DFT results

compound  symmetry  theory  remark  result
Cu2Ag3Co2  C2/m  DFT (PBEsol)  another spin order may be lower  magnetic moment 3.24 μB/formula unit
NiAg  Pm-3m  TPSS  -  magnetic moment 0.25 μB per formula unit
CdPb2Cl6  Pmc21  r2SCAN+rVV10  -  net moment per formula unit 0.00 μB
Cu4Pt3Fe  P-1  r2SCAN+rVV10  another spin order may be lower  total magnetic moment per formula unit 3.39 μB
SnMnMgLaO6  Pc  r2SCAN+U  -  total magnetic moment per formula unit 0.00 Bohr magnetons
VMnLa2O6  C2/m  r2SCAN+U  the magnetic order is undecided  magnetic moment 0.00 μB/formula unit
CrZnSiO5  P-1  r2SCAN+U  -  magnetic moment 2.0 μB per formula unit
Ir2NpSi2  P4/nmm  r2SCAN meta-GGA  -  net moment per formula unit 0.00 μB
BaMn2Ge2  I4/mmm  HSE06 hybrid DFT  other calculations of this phase find no net moment  total magnetic moment per formula unit 7.80 Bohr magnetons
Cs2K2AuSb  P-6m2  r2SCAN+rVV10  -  total spin moment per formula unit 0.00 μB
LuB2C4  Pm  r2SCAN meta-GGA  -  magnetic moment per formula unit 0.00 μB
Pt2CoMo3  Pmma  DFT (PBEsol)  -  total magnetic moment per formula unit 0.00 μB